Simulation summary

crystal & symmetry & method & remark & result \\
\hline
tetragonal Ga2 Rh1 Ru1 & P4/mmm, no. 123 & PET-OMat-S (machine-learned potential) & - & unit cell volume 55.62 Å³; number of formula units Z 1; volume per atom 13.91 Å³ \\
BaGa3Si & I4mm & SCAN & - & unit cell volume 217.9 Å³; number of formula units Z 2 \\
monoclinic Fr2 I5 Li3 & C2/m, no. 12 & r2SCAN+rVV10 & - & unit cell volume 779.4 Å³; number of atoms in the cell 20 \\
cubic Ag1 Pt7 & Fm-3m, no. 225 & DFT-PBEsol & - & volume of the conventional unit cell 484.5 Å³; number of atoms in the cell 32 \\
Co2GeO5 & C2/m & r2SCAN+U & - & cell volume 155.2 Å³; number of formula units Z 2 \\
Tl3BiTe4 & I4/mmm & DFT-PBEsol & - & unit cell volume (Z = 2) 513.2 Å³; volume per atom 32.08 Å³ \\
orthorhombic Ge1 Mn2 Pt5 & Cmmm, no. 65 & DFT-r2SCAN & - & unit cell volume (Z = 2) 239.5 Å³ \\
rhombohedral elemental antimony & R-3m, no. 166 & DFT (LDA) & - & unit cell volume (hexagonal axes, 6 atoms) 178.9 Å³ \\
rhombohedral Ge1 Mg5 & R32, no. 155 & DFT-PBE & - & volume of the unit cell (hexagonal axes) 386.9 Å³; number of formula units Z 3; volume per atom 21.49 Å³ \\
orthorhombic Bi1 Cl1 F2 & Cmcm, no. 63 & DFT-r2SCAN & - & unit cell volume (16 atoms) 276.0 Å³ \\
trigonal C3 Sb4 & P321, no. 150 & r2SCAN+rVV10 & - & unit cell volume 320.7 Å³; number of formula units Z 2 \\
monoclinic Ag2 Bi1 Sc1 Se4 & P2/m, no. 10 & DFT-r2SCAN & - & conventional cell volume (8 atoms) 188.2 Å³ \\
monoclinic Se5 Sn6 & C2/m, no. 12 & PET-OMAD-S (machine-learned potential) & - & cell volume 574.9 Å³; number of formula units Z 2; volume per atom 26.13 Å³ \\
AgZn2GaO4 & Fmm2 & MACE-MPA-0 (machine-learned potential) & - & unit-cell volume (Z = 4) 422.6 Å³; volume per atom 13.21 Å³ \\
rhombohedral Bi1 Cd6 Ga1 & R-3m, no. 166 & DFT-PBE & - & volume of the unit cell (hexagonal axes) 591.4 Å³; number of atoms in the cell 24 \\
tetragonal Ag1 Pt5 Ta2 & P4/mmm, no. 123 & BEEF-vdW & - & unit cell volume (Z = 1) 129.9 Å³; volume per atom 16.23 Å³ \\
monoclinic Al5 Ga1 Sb6 & Pm, no. 6 & DFT-PBEsol & - & volume of the unit cell 350.5 Å³; number of atoms in the cell 12 \\
Li2ScCd & Fm-3m & DFT-r2SCAN & - & unit cell volume 292.5 Å³; number of atoms in the cell 16 \\
tetragonal Al1 Cu1 S4 Zn2 & I-42m, no. 121 & DFT-r2SCAN & - & unit cell volume 303.4 Å³; number of formula units Z 2 \\
cubic Mg1 Ni4 Zr1 & F-43m, no. 216 & DFT-HSE06 & - & unit cell volume 314.4 Å³; number of atoms in the cell 24 \\
monoclinic Na1 Pb2 Rb1 Sb2 & Cm, no. 8 & DFT-r2SCAN & - & cell volume 441.0 Å³; number of formula units Z 2 \\
tetragonal Cs2 K1 Rb1 Te2 & P-4m2, no. 115 & DFT-HSE06 & - & volume of the unit cell 329.7 Å³; number of formula units Z 1 \\
orthorhombic Cd2 Mg1 Se4 Zn1 & Imm2, no. 44 & DFT-r2SCAN & - & cell volume V 851.7 Å³; number of formula units Z 4 \\
In4AgAl3 & P4/mmm & HSEsol+SOC & - & unit cell volume (8 atoms) 164.4 Å³ \\
cubic perovskite PbMoO3 & Pm-3m, no. 221 & r2SCAN+rVV10 & - & cell volume (5 atoms) 63.21 Å³ \\
LiVPtZn & F-43m & optB88-vdW & - & cell volume V (16 atoms) 219.2 Å³ \\
orthorhombic Fe2 Pd7 & Fmmm, no. 69 & DFT-PBEsol & - & volume of the unit cell (Z = 4) 505.5 Å³; volume per atom 14.04 Å³ \\
trigonal Nb2 W1 & P-3m1, no. 164 & PET-MAD-S 1.6 (machine-learned potential) & - & cell volume 51.98 Å³; number of formula units Z 1; volume per atom 17.33 Å³ \\
monoclinic Al8 Au1 Pd7 & Cm, no. 8 & DFT-PBEsol & - & volume of the unit cell 490.5 Å³; number of formula units Z 2; volume per atom 15.33 Å³ \\
Zr3O & R-3c & SevenNet-l3i5 (machine-learned potential) & - & conventional cell volume (hexagonal axes) 436.8 Å³; number of formula units Z 6; volume per atom 18.20 Å³ \\
L12 Pt3Fe & Pm-3m & PW91 & not the ground state & unit cell volume (Z = 1) 59.81 Å³ \\
tetragonal Ca4 O5 Zn1 & I4, no. 79 & r2SCAN+rVV10 & - & volume of the unit cell 257.2 Å³; number of formula units Z 2 \\